Simulation summary

Within Boltzmann equation in the hybrid HSE06, with W's mass set to 96, ordered W0.5Mo0.5O2 (P-1, No. 2) (temperature: 300, mass of: W, mass: 96.0) (remark: without scattering by spins) is found to have a direction-averaged lattice thermal conductivity κ_lat at 300 K from the HSE06 phonon BTE with one element's atomic mass altered of 35.37 W/(m·K), a κ_L along the highest-κ_L direction with one element's mass modified (BTE, HSE06, 300 K) of 40.88 W/(m·K), a lattice thermal conductivity along the least conductive direction at 300 K (BTE, HSE06, atomic mass of one element changed) of 31.40 W/(m·K), a HSE06 BTE anisotropy factor of κ_lat (max/min over directions) at T = 300 K with the mass of one atomic species changed of 1.30, an isotopically pure κ_lat at 300 K (orientational average, phonon BTE, HSE06, mass substitution on one element) of 36.54 W/(m·K) and a lattice thermal conductivity along the a axis at 300 K from the Boltzmann transport equation using HSE06, with the mass of one element altered of 33.74 W/(m·K).